We ran r²SCAN+rVV10 on NaMnBi (P6₃mc, #186) and found that its volume of the unit cell is 150.5 Å³ and its number of formula units Z is 2. When RuCo₂PdSi₈ (P4/mmm, #123) is calculated with SevenNet-l3i5 (machine-learned potential) (remark: doubtful: it relaxed to a cell whose proportions differ from the given one's by over 8%), the volume of the unit cell is 168.7 Å³ and the number of formula units Z is 1. When AgInSTe (Cc, #9) is calculated with sX-LDA, the unit cell volume (Z = 4) is 452.0 Å³. When ordered Ta₀.₅Nb₀.₅As₀.₅P₀.₅ (Imm2, #44) is calculated with PET-OMAD-S (machine-learned potential), the volume of the conventional unit cell (8 atoms) is 130.8 Å³ and the volume per atom is 16.35 Å³. When Cd3Hg2Zn2Se7 (R3m) is calculated with DFT-PBEsol, the unit-cell volume (hexagonal axes, Z = 3) is 1119 Å³. We ran DFT-r2SCAN on hexagonal Lu₂Fe₁₇ and found that its volume of the conventional unit cell is 511.9 Å³, its number of atoms in the cell is 38 and its volume per atom is 13.47 Å³. We ran PET-OMAD-S (machine-learned potential) on C15 ZrMo₂ (Fd3̄m, #227) and found that its unit-cell volume is 427.0 Å³, its number of formula units Z is 8 and its volume per atom is 17.79 Å³. We ran DFT-r2SCAN on magnesium chromate (P3₁21, #152) and found that its volume of the unit cell is 291.4 Å³, its number of formula units Z is 3 and its volume per atom is 16.19 Å³. We ran r²SCAN+D3(BJ) on C₁₄H₁₂O₈S₄ (P1̄, #2) and found that its unit cell volume is 419.4 Å³ and its number of atoms in the cell is 38. We ran DFT-PBEsol on hafnium silicate (Pmn2₁, #31) and found that its unit cell volume is 121.4 Å³ and its number of atoms in the cell is 12. When HfZr₂Ni₄P₄ (Pm, #6) is calculated with DFT-r2SCAN, the cell volume V (Z = 1) is 160.8 Å³. We ran rigid-ion Morse (force field) on BaZrTi₂O₇ (C2, #5) and found that its unit-cell volume is 334.7 Å³ and its number of atoms in the cell is 22.